First-principles data

Within DFT-PBEsol, AgPSe [Pnma] is found to have a unit cell volume (12 atoms) of 264.0 Å³.
Within DFT-PBE, Ga₂In₃As₅ [I4̄m2] is found to have a unit cell volume of 544.5 Å³, a number of formula units Z of 2 and a volume per atom of 27.22 Å³.